Calculated properties

When negative charge carriers (e⁻) in ordered Mg0.75Zn0.25O (Cm, monoclinic) is calculated with HSE06 with spin–orbit coupling, the Seebeck coefficient at 900 K (doping 1e+18 per cm³) is -498 μV/K, the Seebeck coefficient at 900 K (doping 1e+19 per cm³) is -303 μV/K and the Seebeck coefficient at 900 K (doping 1e+20 per cm³) is -128 μV/K.

We ran HSE06 with spin–orbit coupling on p-type carriers in SnGa2CaO6 (R-3, rhombohedral) and found that its Seebeck coefficient at 900 K (doping 1e+18 per cm³) is 906 μV/K, its Seebeck coefficient at 900 K (doping 1e+19 per cm³) is 707 μV/K, its Seebeck coefficient at 900 K (doping 1e+20 per cm³) is 509 μV/K and its Seebeck coefficient at 900 K (doping 1e+21 per cm³) is 310 μV/K.

We ran r2SCAN with spin–orbit coupling on holes in Mg2Sn2AsP3 (C2) and found that its Seebeck coefficient at 900 K (doping 1e+18 per cm³) is 713 μV/K, its Seebeck coefficient at 900 K (doping 1e+19 per cm³) is 515 μV/K, its Seebeck coefficient at 900 K (doping 1e+20 per cm³) is 322 μV/K and its Seebeck coefficient at 900 K (doping 1e+21 per cm³) is 150 μV/K.

We ran HSE06 with spin–orbit coupling on negative charge carriers (e⁻) in ordered Mg0.5Hg0.25Zn0.25Se (I-42m, tetragonal) and found that its Seebeck coefficient at 900 K (doping 1e+18 per cm³) is -407 μV/K, its Seebeck coefficient at 900 K (doping 1e+19 per cm³) is -218 μV/K and its Seebeck coefficient at 900 K (doping 1e+20 per cm³) is -78 μV/K.

When holes in SrZr4(AsO4)6 (R-3) is calculated with HSE06 with spin–orbit coupling (remark: The holes are so heavy that they may hop rather than move in bands, which the calculation assumes), the Seebeck coefficient at 900 K (doping 1e+18 per cm³) is 857 μV/K, the Seebeck coefficient at 900 K (doping 1e+19 per cm³) is 659 μV/K, the Seebeck coefficient at 900 K (doping 1e+20 per cm³) is 460 μV/K and the Seebeck coefficient at 900 K (doping 1e+21 per cm³) is 263 μV/K.

We ran HSE06 with spin–orbit coupling on negative charge carriers (e⁻) in Nb2SrO6 (Pbam, orthorhombic) and found that its Seebeck coefficient at 900 K (doping 1e+18 per cm³) is -649 μV/K, its Seebeck coefficient at 900 K (doping 1e+19 per cm³) is -451 μV/K, its Seebeck coefficient at 900 K (doping 1e+20 per cm³) is -258 μV/K and its Seebeck coefficient at 900 K (doping 1e+21 per cm³) is -95 μV/K.

When electrons in AgAuIn2O4 (P-6m2) is calculated with r2SCAN with spin–orbit coupling (remark: The undoped crystal's own electrons and holes change the coefficient by 10 μV/K or more up to 10²⁰ per cm³ at 300 K, up to 10²⁰ at 600 K and up to 10²⁰ at 900 K, and the second set's often at heavier doping and lower temperature too. Those values, of which some even have their sign reversed, hang on the overlap, and on giving electrons and holes the same relaxation time. r2SCAN can close a real gap. HSE06 gives these bands a gap of 0.59 eV), the Seebeck coefficient at 900 K (doping 1e+18 per cm³) is 23 μV/K and the Seebeck coefficient at 900 K (doping 1e+19 per cm³) is 20 μV/K.

We ran HSE06 with spin–orbit coupling on negative charge carriers (e⁻) in Sn4Sr4O11 (Pm, monoclinic) and found that its Seebeck coefficient at 900 K (doping 1e+18 per cm³) is -314 μV/K, its Seebeck coefficient at 900 K (doping 1e+19 per cm³) is -306 μV/K and its Seebeck coefficient at 900 K (doping 1e+20 per cm³) is -136 μV/K.